Calculated properties

DFT (r2SCAN) gives rhodium tetrafluoride in Fdd2 (T/K = 600) a frequency below which heat is carried in 100 nm grains (50%) of 53 cm-1 and a frequency below which heat is carried in 100 nm grains (90%) of 123 cm-1.

r2SCAN+U gives 1:2 ordered perovskite barium nickel niobate (T/K = 600) a frequency below which heat is carried in 100 nm grains (50%) of 80 cm-1 and a frequency below which heat is carried in 100 nm grains (90%) of 322 cm-1.

DFT (r2SCAN) predicts that TaCaAsO6 in P-31c (T/K = 300) has a frequency below which heat is carried in 100 nm grains (50%) of 79 cm-1 and a frequency below which heat is carried in 100 nm grains (90%) of 203 cm-1.

DFT (r2SCAN) predicts that Li2BeF4 in R-3 (at 600 K) has a frequency below which heat is carried in 100 nm grains (50%) of 57 cm-1 and a frequency below which heat is carried in 100 nm grains (90%) of 215 cm-1.

DFT (r2SCAN) gives Zr2Pt2AlBi intermetallic in I-42d (T/K = 600) a frequency below which heat is carried in 100 nm grains (50%) of 55 cm-1 and a frequency below which heat is carried in 100 nm grains (90%) of 99 cm-1.

r2SCAN+U+rVV10 predicts that vanadium(III) bromide in P-1 (T/K = 300) has a frequency below which heat is carried in 100 nm grains (50%) of 44 cm-1 and a frequency below which heat is carried in 100 nm grains (90%) of 108 cm-1.

r2SCAN+rVV10 gives BaGeSiS4 in P21/m (T/K = 300) a frequency below which heat is carried in 100 nm grains (50%) of 39 cm-1 and a frequency below which heat is carried in 100 nm grains (90%) of 159 cm-1.

DFT (r2SCAN) predicts that Sr2MgMoO6 in I4/m (at 300 K) has a frequency below which heat is carried in 100 nm grains (50%) of 135 cm-1 and a frequency below which heat is carried in 100 nm grains (90%) of 378 cm-1.

DFT (r2SCAN) predicts that CaLa2TiO6 (calcium lanthanum titanium oxide) in P21/c (T/K = 300) has a frequency below which heat is carried in 100 nm grains (50%) of 62 cm-1 and a frequency below which heat is carried in 100 nm grains (90%) of 257 cm-1.

DFT (r2SCAN) predicts that BiCu2O6As in Pnma (T/K = 300) has a frequency below which heat is carried in 100 nm grains (50%) of 66 cm-1 and a frequency below which heat is carried in 100 nm grains (90%) of 280 cm-1.

DFT (r2SCAN) gives Sr3P3N7 in P2/c (T/K = 300) a frequency below which heat is carried in 100 nm grains (50%) of 75 cm-1 and a frequency below which heat is carried in 100 nm grains (90%) of 523 cm-1.

DFT (r2SCAN) predicts that Er3Au3Sb4 in I-43d (at 300 K) has a frequency below which heat is carried in 100 nm grains (50%) of 31 cm-1 and a frequency below which heat is carried in 100 nm grains (90%) of 89 cm-1.

DFT (r2SCAN) gives Zr2Ni2GaBi in I-42d (at 300 K) a frequency below which heat is carried in 100 nm grains (50%) of 74 cm-1 and a frequency below which heat is carried in 100 nm grains (90%) of 157 cm-1.

r2SCAN+U gives cobalt antimonate in P42/mnm (T/K = 600) a frequency below which heat is carried in 100 nm grains (50%) of 111 cm-1 and a frequency below which heat is carried in 100 nm grains (90%) of 249 cm-1.

DFT (r2SCAN) gives MnCrVS4 (manganese chromium vanadium sulfide) in Cm (T/K = 600) a frequency below which heat is carried in 100 nm grains (50%) of 72 cm-1 and a frequency below which heat is carried in 100 nm grains (90%) of 162 cm-1.

DFT (r2SCAN) gives Cr2VS4 in C2/m (at 300 K) a frequency below which heat is carried in 100 nm grains (50%) of 103 cm-1 and a frequency below which heat is carried in 100 nm grains (90%) of 186 cm-1.